DFT results

Ag3I2F (Cmcm)
functional: r2SCAN+rVV10
mean atomic volume: 26 Å3/atom

La₈Rh₃Au₃N (R3̄m, no. 166)
functional: r2SCAN
La–N nearest-neighbor distance: 2.66 Å
La–Rh nearest-neighbor distance: 2.89 Å
La–Au nearest-neighbor distance: 3.10 Å

LaAsS (Pnma)
functional: HSE06 + spin-orbit coupling
Seebeck coefficient along a at zero doping and T = 300 K: 63 μV/K
Seebeck coefficient along a at zero doping and T = 600 K: 29 μV/K
Seebeck coefficient along a at zero doping and T = 900 K: -60 μV/K
undoped b-axis Seebeck coefficient at room temperature: -44 μV/K
undoped b-axis Seebeck coefficient at 600 K: -51 μV/K
undoped b-axis Seebeck coefficient at 900 K: -50 μV/K

Ba₂Pd₃AuIn₄ (P4̄m2, no. 115)
functional: r2SCAN
unscreened Drude plasma energy: 4.02 eV
smallest principal value of unscreened ħω_p: 3.33 eV
lowest plasmon energy: 10.03 eV
plasmonic quality factor −ε1/ε2 at 633 nm: 0.99
solar absorptance at zero transmittance: 33 %
visible transmittance T_vis at a film thickness of 10 nm: 39 %